At the r2SCAN with independent particles and r2SCAN's gap, where absorption reaches 1 per μm level, fluorite-type PbF2 (using the r²SCAN-relaxed structure) (remark: by direct transitions alone, 0.14 eV above the indirect gap) shows a calculated E_g (optical) of 5.07 eV. In the lab, it shows a band gap of 5.0 eV (cubic).